Computed values

[PBE] L12 NbZn₃: unit cell volume = 60.21 Å³, number of formula units Z = 1
[vdW-DF2] InS₂Sb [Cm, #8]: unit cell volume (8 atoms) = 235.4 Å³
[r²SCAN+U] Li₇MoO₆ [P1, #1]: volume of the unit cell = 126.6 Å³, number of formula units Z = 1
[r²SCAN] La2Mg16Sn [R3m]: volume of the unit cell (hexagonal axes) = 1403 Å³, number of formula units Z = 3
[rMS-RPBEl] Ag₂Au₂In [C2/m, #12]: conventional cell volume (Z = 2) = 179.4 Å³
[PET-MAD-S 1.6 (machine-learned potential)] IrSiTi [P6̄2m, #189]: unit cell volume = 129.2 Å³, number of formula units Z = 3
[SG4] Ni₂PtW [I4̄m2, #119]: unit cell volume = 101.9 Å³, number of atoms in the cell = 8, volume per atom = 12.73 Å³
[PBEsol] NiPdSi₄Ti₂ [Pm, #6]: conventional cell volume = 110.6 Å³, number of atoms in the cell = 8, volume per atom = 13.83 Å³
[LDA] ThOTe [P4/nmm]: conventional cell volume (Z = 2) = 123.7 Å³
[r²SCAN+D3(BJ)-ATM] Al₂I₂SSe [P1̄, #2]: volume of the unit cell = 380.0 Å³, number of formula units Z = 2
[r²SCAN+rVV10] Ag₄Au₃Ga [I4/mmm, #139]: cell volume = 269.9 Å³, number of formula units Z = 2, volume per atom = 16.87 Å³
[r²SCAN+rVV10] CsPH2 [Amm2]: volume of the conventional unit cell (Z = 2) = 172.1 Å³, volume per atom = 21.51 Å³
[LDA] N₃Ti₂Zr [C2/c, #15]: unit cell volume (Z = 4) = 239.2 Å³
[r²SCAN] Yb2ZrS4 [Cmmm]: conventional cell volume = 328.3 Å³, number of formula units Z = 2, volume per atom = 23.45 Å³
[HSE12s] Co₂Ge₂Hf [I4/mmm, #139]: volume of the conventional unit cell = 140.2 Å³, number of atoms in the cell = 10, volume per atom = 14.02 Å³
[r²SCAN] GaGe [I4̄m2, #119]: volume of the unit cell (Z = 2) = 73.78 Å³